DFT results

Y3GaAlSb5 (space group R3m) by HSE06 -> volume of the unit cell (hexagonal axes, 30 atoms) 1092 Å³, volume per atom 36.40 Å³
LaNaS₂ (space group #160) by PET-OMAD-S (machine-learned potential) -> unit cell volume (hexagonal axes) 305.9 Å³, number of formula units Z 3, volume per atom 25.49 Å³